When W on BeTe(110) is calculated with r²SCAN with HSE06 band edges (remark: this method failed a lab check: a barrier's change between two contacts on one III–V crystal; this method failed a lab check: a barrier's change between two nitrides or other such compounds on Si or Ge), the electron Schottky barrier is 1.41 eV and the hole Schottky barrier is 0.999 eV.
We ran r²SCAN+rVV10 with HSE06 band edges on a film of bismuth(0001) on sodium fluoride (001) and found that its electron Schottky barrier is 4.29 eV.
When Pnma ZrGe(010) on C2/c Ta2O5(100) is calculated with r²SCAN+rVV10 with HSE06 band edges (remark: this method failed a lab check: a barrier's change between two metals on one substrate), the electron Schottky barrier is 0.35 eV and the hole Schottky barrier is 4.33 eV.
We ran r²SCAN with HSE06 band edges on a film of titanium monosulfide on α-Ga2O3(0001) (remark: this method failed its lab check) and found that its electron Schottky barrier is 0.08 eV and its hole Schottky barrier is 4.54 eV.
When a film of copper disulfide on 4H-SiC(000-1) is calculated with r²SCAN with HSE06 band edges (remark: this method failed its lab check), the electron Schottky barrier is 1.35 eV and the hole Schottky barrier is 1.79 eV.
When a film of ZrNi on AlGaN2(000-1) is calculated with r²SCAN with HSE06 band edges (remark: this method failed its lab check), the electron Schottky barrier is 1.57 eV and the hole Schottky barrier is 2.61 eV.
We ran r²SCAN+rVV10 with HSE06 band edges on WSSe monolayer (S side down) contacted by thallium(10-10) (remark: this method failed a lab check: a barrier's change between two contacts, against spectra) and found that its electron Schottky barrier is 0.236 eV and its hole Schottky barrier is 1.694 eV.
When Ga_Si at the C54-TiSi2(010)/Si(001) interface (1.35×10¹⁴ per cm²) is calculated with r2SCAN (remark: an idealized interface; this method failed its lab check), the electron injection barrier at the contact is 0.30 eV and the SBH for holes is 0.48 eV.
We ran r²SCAN+rVV10 with HSE06 band edges on Pm-3m VRh3(100) on Fm-3m MgO(100) (remark: this method failed a lab check: a barrier's change between two metals on one substrate) and found that its electron Schottky barrier is 2.49 eV and its hole Schottky barrier is 4.20 eV.
We ran r²SCAN+rVV10 with HSE06 band edges on Fm-3m HoTe(100) on F-43m InP(110) (remark: this method failed a lab check: a barrier's change between two metals on one substrate; 4f levels left out) and found that its electron Schottky barrier is 0.35 eV and its hole Schottky barrier is 1.03 eV.
We ran r²SCAN with HSE06 band edges on a film of HfNi2Si2 on 3C-SiC(110) (remark: this method failed its lab check) and found that its electron Schottky barrier is 0.52 eV and its hole Schottky barrier is 1.70 eV.
We ran r²SCAN with HSE06 band edges on a film of CaAl2 on InAlAs2(001) (remark: this method failed its lab check) and found that its electron Schottky barrier is 0.16 eV and its hole Schottky barrier is 1.20 eV.
When a film of NiZn on AlGaN2(0001) is calculated with r²SCAN with HSE06 band edges (remark: this method failed its lab check), the electron Schottky barrier is 1.62 eV and the hole Schottky barrier is 2.57 eV.
We ran r²SCAN+rVV10 with HSE06 band edges on I4/mmm VNi3(101) on I-42d CaGeN2(110) (remark: this method failed a lab check: a barrier's change between two metals on one substrate) and found that its electron Schottky barrier is 1.39 eV and its hole Schottky barrier is 2.62 eV.
When a TiRe(111) contact to tungsten trioxide (001) is calculated with r²SCAN+rVV10 with HSE06 band edges (remark: this method failed a lab check: a barrier's change between two metals on one substrate), the electron Schottky barrier is -0.76 eV and the hole Schottky barrier is 2.43 eV.
We ran r²SCAN with HSE06 band edges on Ti5Ge3 on AlGaN2(000-1) (remark: this method failed its lab check) and found that its electron Schottky barrier is 1.71 eV and its hole Schottky barrier is 2.47 eV.